DFT (r2SCAN) predicts that LuZnF5 in No. 15 has a cell volume V (Z = 4) of 393.7 Å³ and a volume per atom of 14.06 Å³.
DFT-PBE gives CaMn2As2 in No. 164 a cell volume V (Z = 1) of 103.9 Å³ and a volume per atom of 20.79 Å³.
HISS gives Al5PBi2Sb2 in R3m a cell volume V (hexagonal axes) of 842.1 Å³, a number of atoms in the cell of 30 and a volume per atom of 28.07 Å³.
DFT-PBEsol gives Ir3NiSi8 in No. 47 a cell volume V of 176.1 Å³ and a number of atoms in the cell of 12.
PBE+U predicts that CuInSSe in No. 9 has a cell volume V (16 atoms) of 378.7 Å³ and a volume per atom of 23.67 Å³.
r2SCAN0 predicts that Na2Ca3(BN2)2(CN2) in P42/nnm has a cell volume V (28 atoms) of 380.8 Å³ and a volume per atom of 13.60 Å³.
DFT (r2SCAN) gives LiB4 in No. 141 a cell volume V of 335.2 Å³ and a number of atoms in the cell of 40.
PET-OMat-S (machine-learned potential) gives Ta in No. 225 a cell volume V (4 atoms) of 75.61 Å³ and a volume per atom of 18.90 Å³.
SevenNet-l3i5 (machine-learned potential) gives Ba2Cu2MnO2Se2 in No. 139 a cell volume V of 344.4 Å³, a number of atoms in the cell of 18 and a volume per atom of 19.14 Å³.
DFT (r2SCAN) gives Sr3Mg7Ag2 in No. 166 a cell volume V (hexagonal axes, 36 atoms) of 1003 Å³.
DFT (r2SCAN) gives Na3In3SnS8 in No. 166 a cell volume V (hexagonal axes) of 1002 Å³ and a number of formula units Z of 3.
DFT (r2SCAN) gives Na5Sn2 in R-3m a cell volume V (hexagonal axes) of 564.3 Å³ and a number of atoms in the cell of 21.
MACE-MPA-0 (machine-learned potential) predicts that VW3N5 in No. 8 (remark: doubtful: it relaxed to a cell whose proportions differ from the given one's by over 8%) has a cell volume V of 194.0 Å³ and a number of formula units Z of 2.
DFT (r2SCAN) gives InSnPN4 in I-4 a cell volume V of 193.5 Å³, a number of formula units Z of 2 and a volume per atom of 13.82 Å³.
hybrid DFT (HSE06) gives Ba2PdTe in Imma a cell volume V of 1278 Å³, a number of formula units Z of 8 and a volume per atom of 39.94 Å³.
GFN1-xTB (tight binding) gives alpha-Sn in Fd-3m a cell volume V of 275.4 Å³ and a number of atoms in the cell of 8.